## intermetallic Ta<sub>3</sub>Ru<sub>2</sub>Pt [Pmma]
DFT-r2SCAN results
mean atomic volume: 16.0 Å³ per atom

## intermetallic Cr<sub>2</sub>MnFeAl<sub>2</sub> [P4mm]
DFT-r2SCAN results
mean atomic volume: 13.7 Å³ per atom

## Y2Sc6O [I4/mmm]
DFT-r2SCAN results
mean atomic volume: 23.8 Å³ per atom

## BaPdO<sub>3</sub> (barium palladium oxide) [C2/m]
MACE-MPA-0 (machine-learned potential) results
mean atomic volume: 15.6 Å³ per atom